Simulation summary

* monoclinic Cu3 Mn1 O16 P4 in #6: hybrid DFT (HSE06) highest Mn on-site moment magnitude within atom-centered spheres 3.28 μB
* tetragonal Ga1 Hf2 Zr1 in #123: DFT (r2SCAN) bandwidth of hyperbolic dispersion 0.00 eV, interband ε$_2$ averaged over 800–2500 nm 50
* monoclinic K1 Rb1 Se3 Si1 in #12: r2SCAN+rVV10 ΔE$_f$ -1.13 eV per atom
* KScGeSe3 in P21/m: r2SCAN+rVV10 shifted to the HSE06 gap 589 nm refractive index along an indicatrix axis inclined at 33° to a 2.68, refractive index at 589 nm at 53° to the c axis 3.01, b-axis refractive index at 589 nm 4.57
* Hf3Zr3GaBi2 in P-62m: DFT (r2SCAN) lightness in the CIE L*a*b* color space 76, color coordinate a* 4, b* 11, CIELAB chroma C* 12
* orthorhombic Al1 Cr2 O7 Sr2 Y1 in #46: r2SCAN+U nearest-neighbour bond length d(Al–O) 1.75 Å, nearest-neighbour bond length d(Cr–O) 1.97 Å, nearest-neighbour bond length d(Y–O) 2.30 Å, nearest-neighbour bond length d(Sr–O) 2.44 Å
* monoclinic Bi3 In2 Sr2 in #12: r2SCAN+rVV10 average Bader charge of Sr 1.40 e, average Bader charge of In 0.16 e, average Bader charge of Bi -1.04 e
* GeI2 on SnSe2: r2SCAN+rVV10 with HSE06 band edges conduction-band offset (GeI$_2$ minus SnSe$_2$) 1.42 eV
* orthorhombic B2 Fe1 Ta1 in #62: r2SCAN+SOC orbital moment μ$_L$ of Ta for b-axis magnetisation -0.005 μB, orbital moment μ$_L$ of Fe for b-axis magnetisation 0.081 μB, orbital moment per Fe atom (M ∥ a) 0.067 μB
* rock salt MnO(110) surface in #225, top layer MnO, then MnO, from the bulk band edges: r2SCAN+U surface ionization potential (IP) 4.51 eV
* orthorhombic La2 O4 Sr1(001) surface in #62: DFT (r2SCAN) surface ionization potential (IP) 5.32 eV
* P4/mmm TiAl(101) on Pn-3m SiC2N4(111): r2SCAN+rVV10 shortest interatomic distance across the interface 2.00 Å